DFT results

formula	method	remark	result
glassy Hf22Al6.2Zr6.2O65.6	r2SCAN+rVV10	a learned potential made the glass	site-averaged Al Born charge 3.07 e; site-averaged Hf Born charge 4.94 e; site-averaged O Born charge -2.43 e; site-averaged Zr Born charge 5.05 e
glassy Si33.9B8.5O11.5N46.1	r2SCAN+rVV10	a learned potential made the glass	site-averaged B Born charge 2.15 e; site-averaged N Born charge -2.34 e; site-averaged O Born charge -1.96 e; site-averaged Si Born charge 3.31 e
amorphous Zn64In36 oxide	r2SCAN+rVV10	a learned potential made the glass	site-averaged In Born charge 3.18 e; site-averaged O Born charge -2.12 e; site-averaged Zn Born charge 2.11 e
amorphous As10Se60Te30	r2SCAN+rVV10	a learned potential made the glass	site-averaged As Born charge 1.87 e; site-averaged Se Born charge -0.83 e; site-averaged Te Born charge 1.04 e
glassy germanium-tellurium-selenium (13 at.% Ge, 55 at.% Te and 32 at.% Se)	r2SCAN+rVV10	a learned potential made the glass	site-averaged Ge Born charge 2.48 e; site-averaged Se Born charge -1.38 e; site-averaged Te Born charge 0.23 e
glassy silver-antimony-selenium (15 at.% Ag, 35 at.% Sb and 50 at.% Se)	r2SCAN+rVV10	a learned potential made the glass	site-averaged Ag Born charge 1.12 e; site-averaged Sb Born charge 2.87 e; site-averaged Se Born charge -2.35 e
glassy La26Hf9.8Zr1.9O62.3	r2SCAN+rVV10	a learned potential made the glass	site-averaged Hf Born charge 4.69 e; site-averaged La Born charge 4.13 e; site-averaged O Born charge -2.60 e; site-averaged Zr Born charge 4.91 e
glassy Sn25.4Ga5.7Zn4.7O64.2	r2SCAN+rVV10	a learned potential made the glass	site-averaged Ga Born charge 3.02 e; site-averaged O Born charge -2.05 e; site-averaged Sn Born charge 4.06 e; site-averaged Zn Born charge 2.25 e
glassy Si36.8Al1.9O30.6N30.6	r2SCAN+rVV10	a learned potential made the glass	site-averaged Al Born charge 2.83 e; site-averaged N Born charge -2.22 e; site-averaged O Born charge -1.87 e; site-averaged Si Born charge 3.25 e
amorphous In53Al30Ga11Si6 oxide	r2SCAN+rVV10	a learned potential made the glass	site-averaged Al Born charge 2.80 e; site-averaged Ga Born charge 2.92 e; site-averaged In Born charge 3.22 e; site-averaged O Born charge -2.01 e; site-averaged Si Born charge 3.25 e
glassy La22Al12Sr7.5O58.5	r2SCAN+rVV10	a learned potential made the glass	site-averaged Al Born charge 2.58 e; site-averaged La Born charge 3.95 e; site-averaged O Born charge -2.33 e; site-averaged Sr Born charge 2.48 e
amorphous Hf89Ba11 oxide	r2SCAN+rVV10	a learned potential made the glass	site-averaged Ba Born charge 2.87 e; site-averaged Hf Born charge 4.83 e; site-averaged O Born charge -2.44 e
glassy (Zr0.42Hf0.32Si0.26)O2	r2SCAN+rVV10	a learned potential made the glass	site-averaged Hf Born charge 4.91 e; site-averaged O Born charge -2.30 e; site-averaged Si Born charge 3.59 e; site-averaged Zr Born charge 5.00 e